Computed values

At the HSE06 level, a (11-1)-oriented ordered CuAlTe0.5S1.5 surface [C2, No. 5] (outermost layer Al, subsurface 2 S, from the bulk band edges) shows a surface ionization potential (IP) of 5.88 eV.